Bi<sub>8</sub>Mo<sub>7</sub>Se<sub>14</sub>S<sub>12</sub> (space group P3) | r²SCAN+rVV10, harmonic | ratio of upper to lower edge energy of the lowest-energy phonon gap with the r2SCAN meta-GGA (taken as 1 if gapless) 1.1 | zero-point energy (ZPE) calculated with r2SCAN 36.1 meV per atom | r2SCAN phonon entropy S<sub>ph</sub>(298 K) 1394 J/(mol K)